Computed values

Q: What does r²SCAN give for HfZr2CrN4 (space group C2/m)?
A: The volume of the unit cell (16 atoms) is 179.4 Å³.

Task: estimate the SOGGA result for MnRh2Al3 (space group No. 123).
Answer: volume of the unit cell 76.83 Å³ and number of formula units Z 1

Task: estimate the r2SCAN+rVV10 result for Ba2Sr3As4 (space group P21/c).
Answer: volume of the unit cell 562.5 Å³, number of atoms in the cell 18 and volume per atom 31.25 Å³

Task: estimate the rigid-ion Morse (force field) result for anatase (titania).
Answer: volume of the unit cell (12 atoms) 137.0 Å³

Q: What does rMS-RPBEl give for Pt3Pd (space group No. 139)?
A: The volume of the unit cell is 119.0 Å³ and the number of atoms in the cell is 8.

Q: What does r2SCAN+U give for LaMo2O6 (space group No. 4)?
A: The volume of the unit cell (Z = 2) is 251.5 Å³ and the volume per atom is 13.97 Å³.

Q: What does r²SCAN give for NaCaV2O6 (space group C2/m)?
A: The volume of the unit cell is 267.4 Å³, the number of formula units Z is 2 and the volume per atom is 13.37 Å³.

Task: estimate the HSE result for RhSi2 (space group No. 225).
Answer: volume of the unit cell (Z = 4) 177.6 Å³